DFT results

Crystal, Space group, Method, Distance to the next valence band [eV]
La3SbO7, Cmcm, r²SCAN, 0.02